DFT results

Within r2SCAN+rVV10, Hf4SrSe8 (space group R-3m) is found to have a real part of the dielectric constant at a wavelength of 633 nm of 8.3 and an ε2 at 633 nm of 0.35.
Ti6PdSb2 (space group P-62m) was studied in r2SCAN, where its real part of the dielectric constant at a wavelength of 633 nm equals -1.4 and its ε2 at 633 nm equals 21.
Pt6La2Sb (space group C2/m) was studied in r2SCAN, where its real part of the dielectric constant at a wavelength of 633 nm equals -1.4 and its ε2 at 633 nm equals 20.
Within r2SCAN, Al3ZrHf5 (space group P6_3/mcm) is found to have a real part of the dielectric constant at a wavelength of 633 nm of 4.8 and an ε2 at 633 nm of 17.
Within r2SCAN, Pt2Sc3Y (space group Pmc2_1) is found to have a real part of the dielectric constant at a wavelength of 633 nm of -0.42 and an ε2 at 633 nm of 18.
Within r2SCAN, GaInAg (space group F-43m) is found to have a real part of the dielectric constant at a wavelength of 633 nm of -35 and an ε2 at 633 nm of 29.
Sc4CoAu (space group C2/c) was studied in r2SCAN, where its real part of the dielectric constant at a wavelength of 633 nm equals 1.4 and its ε2 at 633 nm equals 17.
Pd5RhTi2 (space group Pbam) was studied in r2SCAN, where its real part of the dielectric constant at a wavelength of 633 nm equals 4.1 and its ε2 at 633 nm equals 51.
Within r2SCAN, Zn4Au2Y (space group P4_2/mnm) is found to have a real part of the dielectric constant at a wavelength of 633 nm of -8.8 and an ε2 at 633 nm of 21.
Within r2SCAN, Cu3GaGe (space group Pmmn) is found to have a real part of the dielectric constant at a wavelength of 633 nm of -20 and an ε2 at 633 nm of 24.
Within r2SCAN+rVV10, In3Te (space group P6_3/mmc) is found to have a real part of the dielectric constant at a wavelength of 633 nm of -16 and an ε2 at 633 nm of 37.
Zn9Cu3Mg (space group C2/m) was studied in r2SCAN, where its real part of the dielectric constant at a wavelength of 633 nm equals -27 and its ε2 at 633 nm equals 25.
Within r2SCAN, PtPd9La3B2 (space group P-3m1) is found to have a real part of the dielectric constant at a wavelength of 633 nm of -0.48 and an ε2 at 633 nm of 18.
La12Ru6Sn (space group Im-3) was studied in r2SCAN, where its real part of the dielectric constant at a wavelength of 633 nm equals -3.2 and its ε2 at 633 nm equals 24.
LaBaTe2 (space group P6_3/mmc) was studied in r2SCAN+rVV10, where its real part of the dielectric constant at a wavelength of 633 nm equals 3.3 and its ε2 at 633 nm equals 1.7.
Within r2SCAN, Re3Nb2Hf (space group P4/mmm) is found to have a real part of the dielectric constant at a wavelength of 633 nm of 7.5 and an ε2 at 633 nm of 29.
MgZr9In2 (space group P4/mmm) was studied in r2SCAN, where its real part of the dielectric constant at a wavelength of 633 nm equals -4.7 and its ε2 at 633 nm equals 20.
Y6NS5 (space group C2/m) was studied in r2SCAN, where its real part of the dielectric constant at a wavelength of 633 nm equals -5.8 and its ε2 at 633 nm equals 3.2.
Within r2SCAN, Sn5As4S (space group I4/mmm) is found to have a real part of the dielectric constant at a wavelength of 633 nm of -3.2 and an ε2 at 633 nm of 43.
Within r2SCAN, W3Al4 (space group I4/mmm) is found to have a real part of the dielectric constant at a wavelength of 633 nm of 10 and an ε2 at 633 nm of 13.
Within r2SCAN, Pd3Au3Ga2 (space group P-62m) is found to have a real part of the dielectric constant at a wavelength of 633 nm of -5.5 and an ε2 at 633 nm of 10.
Within r2SCAN, Th6Mg23 (space group Fm-3m) is found to have a real part of the dielectric constant at a wavelength of 633 nm of -23 and an ε2 at 633 nm of 22.
Sn3GaPt4La2 (space group P-4m2) was studied in r2SCAN, where its real part of the dielectric constant at a wavelength of 633 nm equals -2.1 and its ε2 at 633 nm equals 12.
Pd4PtSb2 (space group P4/mmm) was studied in r2SCAN, where its real part of the dielectric constant at a wavelength of 633 nm equals -5.7 and its ε2 at 633 nm equals 24.